{"compound": "Co1 Pd9 Sn2", "space_group": "No. 123", "method": "DFT (PBEsol)", "unit cell volume (12 atoms) [Å³]": 180.7, "volume per atom [Å³]": 15.06}